{"compound": "Ti4InC3", "space_group": "No. 194", "method": "r2SCAN", "volume of the unit cell (Z = 2) [Å³]": 201.1, "volume per atom [Å³]": 12.57}
{"compound": "Al4BP5", "space_group": "No. 160", "method": "PBEsol", "volume of the unit cell (hexagonal axes, 30 atoms) [Å³]": 561.2}
{"compound": "CoNiSi4", "space_group": "No. 123", "method": "LDA", "volume of the unit cell (Z = 1) [Å³]": 74.22}
{"compound": "AuTl3", "space_group": "Pm-3n", "method": "r2SCAN", "volume of the unit cell (Z = 2) [Å³]": 215.4}
{"compound": "Cd(OH)Br", "space_group": "R3m", "method": "r2SCAN+rVV10", "volume of the unit cell (hexagonal axes, Z = 3) [Å³]": 192.2}
{"compound": "Pr2CoC", "space_group": "No. 63", "method": "r2SCAN", "volume of the unit cell (16 atoms) [Å³]": 345.6, "volume per atom [Å³]": 21.60}
{"compound": "NaNbN2", "space_group": "No. 15", "method": "r2SCAN", "volume of the unit cell (Z = 4) [Å³]": 194.2}
{"compound": "Al4NP2As", "space_group": "P3m1", "method": "r2SCAN", "volume of the unit cell [Å³]": 292.9, "number of formula units Z": 2}
{"compound": "Cu3PSSe3", "space_group": "No. 8", "method": "r2SCAN", "volume of the unit cell (Z = 2) [Å³]": 313.0}
{"compound": "B2 thallium chloride", "method": "PBEsol", "volume of the unit cell [Å³]": 53.56, "number of atoms in the cell": 2}
{"compound": "BaZrO3", "space_group": "Imma", "method": "PBE", "volume of the unit cell (Z = 4) [Å³]": 301.8}
{"compound": "LaLuS3", "space_group": "No. 63", "method": "MACE-MPA-0 (machine-learned potential)", "volume of the unit cell (20 atoms) [Å³]": 470.8}
{"compound": "ScGa", "space_group": "No. 11", "method": "LDA", "volume of the unit cell [Å³]": 74.77, "number of atoms in the cell": 4}
{"compound": "V7Ru", "space_group": "No. 229", "method": "r2SCAN-L", "volume of the unit cell [Å³]": 213.1, "number of atoms in the cell": 16}
{"compound": "Ru6Al5Ge", "space_group": "Cmmm", "method": "r2SCAN", "volume of the unit cell (24 atoms) [Å³]": 318.6}
{"compound": "NaHgSb", "space_group": "P63/mmc", "method": "r2SCAN+rVV10", "volume of the unit cell [Å³]": 169.3, "number of atoms in the cell": 6, "volume per atom [Å³]": 28.22}
{"compound": "VOBr (vanadium(III) oxybromide)", "space_group": "No. 166", "method": "r2SCAN+rVV10", "volume of the unit cell (hexagonal axes) [Å³]": 286.6, "number of atoms in the cell": 18}
{"compound": "BiRhTe", "space_group": "No. 198", "method": "r2SCAN", "volume of the unit cell [Å³]": 283.2, "number of formula units Z": 4}
{"compound": "Cd5S2SeTe2", "space_group": "R3m", "method": "LDA", "volume of the unit cell (hexagonal axes) [Å³]": 829.4, "number of formula units Z": 3, "volume per atom [Å³]": 27.65}
{"compound": "RbNaSO4", "space_group": "No. 159", "method": "r2SCAN", "volume of the unit cell (14 atoms) [Å³]": 238.7}
{"compound": "HfPbSi4N8", "space_group": "P1", "method": "PBE", "volume of the unit cell (14 atoms) [Å³]": 160.9}
{"compound": "BiSb3S4TeSe", "space_group": "No. 8", "method": "optPBE-vdW", "volume of the unit cell (20 atoms) [Å³]": 565.1, "volume per atom [Å³]": 28.26}
{"compound": "GaRhO3", "space_group": "No. 12", "method": "HSE06", "volume of the unit cell [Å³]": 218.8, "number of formula units Z": 4}
{"compound": "InGaPSb", "space_group": "Cm", "method": "PET-MAD-S 1.6+D3(BJ) (machine-learned potential)", "volume of the unit cell [Å³]": 426.5, "number of atoms in the cell": 16}
{"compound": "Na2Sn3O7", "space_group": "No. 12", "method": "r2SCAN+rVV10", "volume of the unit cell [Å³]": 335.0, "number of formula units Z": 2, "volume per atom [Å³]": 13.96}
{"compound": "V12PtGa3", "space_group": "No. 47", "method": "r2SCAN", "volume of the unit cell (Z = 1) [Å³]": 218.6}
{"compound": "SbSiTe3", "space_group": "R-3", "method": "r2SCAN+D4", "volume of the unit cell (hexagonal axes) [Å³]": 983.1, "number of atoms in the cell": 30, "volume per atom [Å³]": 32.77}
{"compound": "AlWO5", "space_group": "No. 147", "method": "r2SCAN+rVV10", "volume of the unit cell [Å³]": 604.8, "number of formula units Z": 8, "volume per atom [Å³]": 10.80}
{"compound": "NbFe2In", "space_group": "No. 225", "method": "PBEsol", "volume of the unit cell [Å³]": 221.8, "number of formula units Z": 4}
{"compound": "TiN (titanium nitride)", "method": "r2SCAN", "volume of the unit cell [Å³]": 75.84, "number of formula units Z": 4, "volume per atom [Å³]": 9.480}
{"compound": "Ag3Ti4S8", "space_group": "No. 160", "method": "r2SCAN", "volume of the unit cell (hexagonal axes, Z = 3) [Å³]": 872.6}
{"compound": "Hg2CdSeTe2", "space_group": "No. 156", "method": "TM", "volume of the unit cell (6 atoms) [Å³]": 195.9}